DFT results

According to r2SCAN+rVV10, Sr<sub>4</sub>Ag<sub>2</sub>C<sub>6</sub>Se<sub>5</sub> in R32 has a unit cell volume (hexagonal axes, Z = 3) of 1055 Å³. At the r2SCAN level, Pt<sub>2</sub>CuAl in I4/mmm shows a unit-cell volume of 110.1 Å³ and a number of formula units Z of 2. At the r2SCAN level, GaAl2P3 in P3m1 shows a volume of the conventional unit cell (6 atoms) of 122.5 Å³ and a volume per atom of 20.41 Å³. According to PBEsol, NdHgPO in R-3m has a volume of the conventional unit cell (hexagonal axes) of 456.5 Å³ and a number of formula units Z of 6. According to r2SCAN+rVV10, Cs2WS4 in Pnma has a cell volume of 922.3 Å³ and a number of formula units Z of 4. According to optB86b-vdW, Ge<sub>2</sub>BrCl<sub>3</sub> in Pc has a cell volume (12 atoms) of 315.5 Å³ and a volume per atom of 26.29 Å³. According to PBE, Lu<sub>2</sub>Si<sub>2</sub>O<sub>7</sub> in C2/m has a volume of the unit cell of 284.9 Å³ and a number of formula units Z of 2. At the PBEsol level, Al<sub>7</sub>As<sub>3</sub>Sb<sub>4</sub> in R3 shows a conventional cell volume (hexagonal axes, 42 atoms) of 1109 Å³.